Simulation summary

We ran vdW-DF3-opt1 on Bi1 O1 S2 Y1 in Ima2 and found that its calculated E_g^dir is 1.688 eV.
When ordered In0.875Al0.125P in F-43m (using the In7AlAs8 cell parameters) is calculated with HSE, the calculated E_g^dir is 1.052 eV.